{"formula": "Pm-3m FeNi3(111) on Fm-3m Mg2Sn(111)", "xc": "r2SCAN+rVV10", "remark": "this method failed a lab check: work of separation", "work of separation [J/m²]": 2.14}
{"formula": "La₂OSeCl₂", "sg": "#26", "xc": "r²SCAN", "energy above hull [meV/atom]": 80, "cohesive energy [eV/atom]": 5.59, "density [g/cm³]": 5.15}
{"formula": "CoZn7", "sg": "Fm-3m", "xc": "r²SCAN", "net moment [μB per atom]": 0.14}
{"formula": "ordered Ba₀.₂₅Sr₀.₇₅Te", "sg": "#221", "xc": "r2SCAN+rVV10", "energy above hull [meV/atom]": 20, "cohesive energy [eV/atom]": 4.30, "density [g/cm³]": 4.88, "formation energy with spin-orbit coupling [eV/atom]": -2.031}